Simulation summary

MgPt₃O₆ in No. 65, mobile holes (h⁺) | r²SCAN with spin–orbit coupling (remark: The undoped crystal's own electrons and holes change the coefficient by 10 μV/K or more up to 10¹⁹ per cm³ at 600 K and up to 10²⁰ at 900 K, and the second set's often at heavier doping and lower temperature too. Those values hang on the gap, and on giving electrons and holes the same relaxation time. r2SCAN usually makes a gap too narrow. HSE06 gives these bands a gap of 1.21 eV) | highest power factor over relaxation time (300 K) 40 ×10¹⁰ W/(m K² s) | highest power factor over relaxation time (600 K) 57 ×10¹⁰ W/(m K² s) | highest power factor over relaxation time (900 K) 67 ×10¹⁰ W/(m K² s)
AgGeF₅ in No. 15, mobile holes (h⁺) | HSE06 with spin–orbit coupling (remark: The holes are so heavy that they may hop rather than move in bands, which the calculation assumes) | highest power factor over relaxation time (300 K) 3.3 ×10¹⁰ W/(m K² s) | highest power factor over relaxation time (600 K) 2.6 ×10¹⁰ W/(m K² s) | highest power factor over relaxation time (900 K) 2.2 ×10¹⁰ W/(m K² s)